Calculated properties

Within r²SCAN+U, monoclinic AgCoF4 [No. 14] is found to have a largest spin moment within a sphere of 3.03 μB, a mean spin splitting in the top 1 eV of filled states of 0.048 eV, a mean spin splitting in the bottom 1 eV of empty states of 0.033 eV and a best other order less best altermagnet of 0.7 meV per magnetic atom.

monoclinic C10H16MnO9S [No. 4] was studied in r²SCAN+rVV10, where its largest spin moment within a sphere equals 4.23 μB, its mean spin splitting in the top 1 eV of filled states equals 0.001 eV and its mean spin splitting in the bottom 1 eV of empty states equals 0.008 eV.

Within r2SCAN, tetragonal ThMn12 [No. 119] is found to have a largest spin moment within a sphere of 3.80 μB and a best other order less best altermagnet of -14 meV per magnetic atom.

Ta3Mn8Ga [P3m1] was studied in r2SCAN, where its largest spin moment within a sphere equals 2.69 μB.

monoclinic Li2MoO3 (lithium molybdate(IV)) [No. 12] was studied in r²SCAN+U, where its largest spin moment within a sphere equals 1.01 μB.

Within r2SCAN, Ti4Nb3 [P21/m] is found to have a largest spin moment within a sphere of 0.84 μB.

monoclinic Ag5Fe2F12 [No. 12] was studied in r²SCAN+U, where its largest spin moment within a sphere equals 4.00 μB.

K2Rh2NpS6 [C2/m] was studied in r2SCAN, where its largest spin moment within a sphere equals 2.89 μB.